According to DFT-r2SCAN, Nb4 Si3 Ta1 (I4/mcm, tetragonal) has an energy above the ground-state hull of 53 meV/atom, an energy of cohesion of 6.64 eV atom⁻¹, a total DOS at the Fermi energy of 0.43 per eV per atom, a bare Sommerfeld coefficient of 8.16 mJ/(mol K²), a mass density of 8.27 g/cm³ and a ΔH_f (incl. SOC) of -0.685 eV atom⁻¹.
At the DFT-r2SCAN level, Co1 Pd2 Ti3 (P4/mmm, tetragonal) shows an energy above the ground-state hull of 29 meV/atom, an energy of cohesion of 4.97 eV atom⁻¹, a total DOS at the Fermi energy of 0.84 per eV per atom, a bare Sommerfeld coefficient of 11.82 mJ/(mol K²) and a mass density of 7.73 g/cm³.